DFT results

compound & space group & theory & Néel temperature [K] & mean-field ordering temperature [K] & θ$_{CW}$ [K] & energy span of the magnon dispersion [meV] & fastest spin-wave speed [km s⁻¹] & lowest magnon velocity [km s⁻¹] \\
\hline
RbOsH$_{2}$Cl$_{8}$ & P$\bar{1}$, #2 & r2SCAN+rVV10 & 38 & 68 & -72 & 12 & 8.6 & 2.1 \\